Crystal	Symmetry	Theory	Result
SnSi9	I-4m2	SevenNet-l3i5 (machine-learned potential)	volume of the conventional unit cell 435.5 Å³; number of atoms in the cell 20
MgHg3S4	R3m, no. 160	MACE-MPA-0+D3(BJ) (machine-learned potential)	volume of the conventional unit cell (hexagonal axes) 603.5 Å³; number of formula units Z 3